Ho2NiSi3 in Fmmm | DFT-r2SCAN | mean formation energy of a set of vacancies 2.32 eV
Pr2CuGa3 in P3m1 | DFT-PBEsol | mean formation energy of a set of vacancies 1.72 eV
hexagonal Sc3In | DFT-r2SCAN | mean formation energy of a set of vacancies 1.78 eV
Y5Si6 in Cmmm | DFT-r2SCAN | mean formation energy of a set of vacancies 1.22 eV
CaCuGe3 in P2/m | DFT-r2SCAN | mean formation energy of a set of vacancies 0.86 eV
YCo3Ga2 in P6/mmm | DFT-r2SCAN | mean formation energy of a set of vacancies 1.01 eV